According to HSE06, BeZnSnGeP4 (Aem2) has an energy relative to the ordered I-4 structure of 32.58 meV per atom.